Calculated properties

| Crystal | Space group | Method | Result |
|---|---|---|---|
| CsRb2BiF6 | R3 | GAM | conventional cell volume (hexagonal axes) 736.2 Å³; number of formula units Z 3 |
| Mg2SbCl | R3m | GGA-PBEsol | conventional cell volume (hexagonal axes, Z = 3) 303.3 Å³ |
| Pt6GaPb | P4/mmm | GGA-PBE | conventional cell volume (Z = 1) 131.9 Å³; volume per atom 16.48 Å³ |
| Hf2Pb | P4/nmm | r2SCAN+rVV10 | conventional cell volume 147.5 Å³; number of atoms in the cell 6; volume per atom 24.59 Å³ |
| BaY2Se3 | P-3m1 | r²SCAN | conventional cell volume 163.3 Å³; number of formula units Z 1 |
| Ge4S3Se5 | C2 | DFT-LDA | conventional cell volume (24 atoms) 581.3 Å³ |
| TaAl | Cmcm | MS0 | conventional cell volume (Z = 4) 131.1 Å³; volume per atom 16.39 Å³ |
| HfC | P3m1 | GGA-PBE | conventional cell volume (Z = 3) 98.25 Å³ |
| BaCaAuAs | F-43m | SevenNet-l3i5 (machine-learned potential) | conventional cell volume (Z = 4) 457.9 Å³ |
| Sr2HfSnO6 | P4/m | GGA-PBEsol | conventional cell volume 133.9 Å³; number of formula units Z 1 |
| RuNiSi2 | P21 | MACE-MPA-0 (machine-learned potential) | conventional cell volume 97.38 Å³; number of formula units Z 2 |
| CoAg2Al2 | R3m | MACE-MPA-0 (machine-learned potential) | conventional cell volume (hexagonal axes) 229.9 Å³; number of formula units Z 3; volume per atom 15.32 Å³ |
| TaRu5 | Amm2 | r²SCAN | conventional cell volume 170.3 Å³; number of atoms in the cell 12; volume per atom 14.19 Å³ |
| CuHg2AlTe3Se | Pc | PET-OMat-S (machine-learned potential) | conventional cell volume (16 atoms) 489.1 Å³ |
| CaGe(BO3)2 | R-3 | r²SCAN | conventional cell volume (hexagonal axes, 30 atoms) 300.0 Å³ |
| Al7Ta16NbO48 | Cmmm | r²SCAN | conventional cell volume (Z = 2) 1562 Å³ |
| SrCo2ZrO6 | P4/mmm | optB88-vdW | conventional cell volume 103.6 Å³; number of formula units Z 1; volume per atom 10.36 Å³ |
| InAlBi2 | Pmmm | GGA-PBE | conventional cell volume (4 atoms) 114.2 Å³ |
| Zr2TeSe3 | Pmn21 | rev-vdW-DF2 | conventional cell volume 327.4 Å³; number of formula units Z 2; volume per atom 27.28 Å³ |
| Ba3SrF8 | Pm-3m | PET-MAD-S 1.6+D3(BJ) (machine-learned potential) | conventional cell volume (12 atoms) 224.2 Å³ |
| MgLaNS | Pmc21 | MACE-MPA-0 (machine-learned potential) | conventional cell volume 160.9 Å³; number of atoms in the cell 8 |
| perovskite KMgF3 | Pm-3m | PBE+D4 | conventional cell volume (5 atoms) 67.13 Å³ |
| SiO2 | I41/amd | GGA-PBEsol | conventional cell volume (12 atoms) 103.8 Å³ |
| GeIrF8 | Pca21 | r2SCAN+rVV10 | conventional cell volume 960.0 Å³; number of formula units Z 8; volume per atom 12.00 Å³ |